## ordered InP0.75As0.25 in P3m1
PBEsol+D3(BJ) results
formation enthalpy: -0.13 eV/atom